DFT results

| formula | symmetry | method | theoretical energy gap [eV] |
|---|---|---|---|
| Cu₆GeMoS₈ | F4̄3m, #216 | HSE06 | 0.63 |
| Ta₂MoWCo₈ | P4̄m2, #115 | HSE06 | 0.00 |